First-principles data

MACE-MPA-0 (machine-learned potential) run on Ta3CrW2C3 [P3m1, #156], on the lattice of Ta3NbW2C3 finished: VRH shear modulus G = 88.17 GPa, Young's modulus (Voigt–Reuss–Hill average) = 231.1 GPa, C11 = 366.9 GPa, C12 = 136.1 GPa, C13 = 114.5 GPa, C33 = 368.8 GPa
PET-OMat-S (machine-learned potential) run on MgMoO4 (magnesium molybdate) [P2_1/c, #14] (remark: doubtful) finished: VRH shear modulus G = 8.50 GPa, Young's modulus (Voigt–Reuss–Hill average) = 23.92 GPa, Poisson's ratio (Hill) = 0.407, longitudinal wave velocity of the polycrystalline aggregate = 5.393 km s⁻¹, S-wave velocity of the polycrystalline material = 2.135 km s⁻¹, Debye temperature from elastic constants = 239.1 K
SevenNet-l3i5 (machine-learned potential) run on LaYZn2Ga2 [P-3m1, #164] finished: VRH shear modulus G = 23.96 GPa, Young's modulus (Voigt–Reuss–Hill average) = 64.27 GPa, C11 = 117.6 GPa, C12 = 58.17 GPa, C13 = 53.65 GPa, C33 = 68.92 GPa
PET-OMat-S (machine-learned potential) run on Rh2AgCu3 [P4/mmm, #123] finished: VRH shear modulus G = 48.61 GPa, Young's modulus (Voigt–Reuss–Hill average) = 131.8 GPa, C11 = 211.6 GPa, C12 = 112.0 GPa, C13 = 139.7 GPa, C33 = 165.1 GPa